Computed values

Q: What does DFT (r2SCAN) give for Ru<sub>2</sub>Sn<sub>7</sub>Sr<sub>3</sub> in No. 65?
A: The g(E<sub>F</sub>) is 0.60 per eV per atom.

Q: What does DFT (r2SCAN) give for AlAu<sub>2</sub>Zn in No. 8?
A: The g(E<sub>F</sub>) is 0.20 per eV per atom.

Q: What does DFT (r2SCAN) give for Ca<sub>5</sub>Ga<sub>6</sub>Mg in No. 71?
A: The g(E<sub>F</sub>) is 0.31 per eV per atom.

Task: estimate the DFT (r2SCAN) result for AuPt<sub>4</sub>Si<sub>3</sub>Y<sub>2</sub> in No. 115.
Answer: g(E<sub>F</sub>) 0.59 per eV per atom